First-principles data

| compound | theory | interface energy [J m⁻²] |
|---|---|---|
| TaB2 on Ga2AsSb(110) | DFT (r2SCAN) | 1.37 |
| YC2 on c-BN(001) | DFT (r2SCAN) | 2.55 |
| Pd2As on BeTe(001) | DFT (r2SCAN) | 0.86 |
| ZrGa/CdZnTe2 (110) Schottky junction | DFT (r2SCAN) | 0.28 |
| Pd/Ge (001) Schottky junction | DFT (r2SCAN) | -2.53 |
| WIr/α-Ga2O3 (0001) Schottky junction | DFT (r2SCAN) | 1.67 |